Calculated properties

CsK$_{2}$InCl$_{6}$ (R$\bar{3}$) / Hartree-Fock / cell volume (hexagonal axes, Z = 3) 1147 Å³
MgCd$_{3}$Zn$_{2}$S$_{6}$ (P3m1) / GGA-PBEsol / cell volume 270.1 Å³ / number of atoms in the cell 12
Hg$_{3}$Zn$_{2}$Se$_{5}$ (Cm) / HSE / cell volume 535.5 Å³ / number of formula units Z 2 / volume per atom 26.78 Å³
V$_{2}$MoSi (P4$_{2}$/mmc) / PET-OMAD-S (machine-learned potential) / cell volume 105.4 Å³ / number of formula units Z 2
hexagonal-diamond Ge (P63/mmc) / r²SCAN / cell volume 91.57 Å³ / number of atoms in the cell 4
Hf$_{10}$Si$_{6}$C (P$\bar{3}$1m) / PET-MAD-S 1.6 (machine-learned potential) / cell volume 293.1 Å³ / number of formula units Z 1
Y3InSb4O16 (P2) / HSE / cell volume (24 atoms) 311.8 Å³ / volume per atom 12.99 Å³
BaGe$_{2}$P$_{2}$ (P4$_{2}$mc) / r2SCAN+rVV10 / cell volume (Z = 4) 493.8 Å³ / volume per atom 24.69 Å³
SnGeS$_{2}$Se$_{2}$ (C2/m) / PBEsol+D3(BJ) / cell volume 255.6 Å³ / number of formula units Z 2
Al2Ga2P3As (Fmm2) / HISS / cell volume (32 atoms) 663.6 Å³
ScCu$_{4}$Au (F$\bar{4}$3m) / r²SCAN / cell volume (Z = 4) 329.6 Å³
NiCu$_{2}$ (I4/mmm) / GGA-PBE / cell volume 69.66 Å³ / number of formula units Z 2
KLiCrO4 (I-4) / r²SCAN / cell volume (Z = 2) 244.5 Å³
InAlN2 (Pmc21) / r²SCAN / cell volume 102.1 Å³ / number of atoms in the cell 8 / volume per atom 12.76 Å³
MnSnPb (Ima2) / PET-OMat-S (machine-learned potential) / cell volume 258.3 Å³ / number of atoms in the cell 12 / volume per atom 21.52 Å³
Ir3HgB2 (P6/mmm) / r²SCAN / cell volume 79.26 Å³ / number of atoms in the cell 6 / volume per atom 13.21 Å³
Ag4SnSb (P4/mmm) / GGA-PBEsol / cell volume (Z = 1) 117.1 Å³
Ca$_{3}$MgGe$_{8}$O$_{20}$ (Pm) / rigid-ion Morse (force field) / cell volume (32 atoms) 348.4 Å³
B33 ZrNi (Cmcm) / PET-OMAD-S (machine-learned potential) / cell volume 129.1 Å³ / number of formula units Z 4
Ag8In3Sn (R3m) / HSE03 / cell volume (hexagonal axes, 36 atoms) 740.4 Å³ / volume per atom 20.57 Å³
Ag$_{2}$P$_{2}$Te$_{3}$S$_{3}$ (Cm) / PET-OMat-S (machine-learned potential) / cell volume 533.6 Å³ / number of formula units Z 2
LaCoIrO$_{6}$ (P312) / r2SCAN+U / cell volume 115.1 Å³ / number of formula units Z 1 / volume per atom 12.79 Å³
SnSiGeC (R3m) / PET-OMAD-S (machine-learned potential) / cell volume (hexagonal axes, Z = 3) 219.8 Å³
La$_{2}$InAlO$_{6}$ (P2$_{1}$/c) / r²SCAN / cell volume (20 atoms) 250.0 Å³ / volume per atom 12.50 Å³